Simulation summary

Compound & Symmetry & Theory & G [GPa] & Young modulus [GPa] & ν & Crystallographic density D$_{x}$ [g/cm^3] & Inverse volume compressibility [GPa] & Universal anisotropic index \\
\hline
In1 O1 Sc3 & Imma & r²SCAN & 63.6 & 157 & 0.23 & 4.92 & 96.3 & 0.12 \\